First-principles data

r2SCAN meta-GGA gives trigonal NbZrGaO6 (space group #150) a unit cell volume (Z = 3) of 303.5 Å³.
r2SCAN meta-GGA predicts that monoclinic AlBeSiP3 (space group #9) has a unit cell volume (24 atoms) of 430.5 Å³.
DFT (PBEsol) predicts that hexagonal BiZnEu (space group #194) has a volume of the conventional unit cell (Z = 2) of 152.9 Å³.
HSE06 hybrid DFT predicts that monoclinic HgIO3 (space group #12) has a volume of the unit cell of 378.8 Å³ and a number of atoms in the cell of 20.
SevenNet-0 (machine-learned potential) gives TlGaSe2 (space group I4/mcm) a volume of the unit cell of 444.4 Å³ and a number of formula units Z of 4.
rev-vdW-DF2 predicts that triclinic GaTaOCl4 (space group #1) has a volume of the conventional unit cell (7 atoms) of 160.4 Å³.
DFT (PBEsol) predicts that orthorhombic MoLiPO (space group #51) has a unit-cell volume of 112.4 Å³ and a number of formula units Z of 2.
MACE-MPA-0 (machine-learned potential) predicts that monoclinic BiPb2Be2Sb3 (space group #5) has a volume of the conventional unit cell of 481.9 Å³ and a number of atoms in the cell of 16.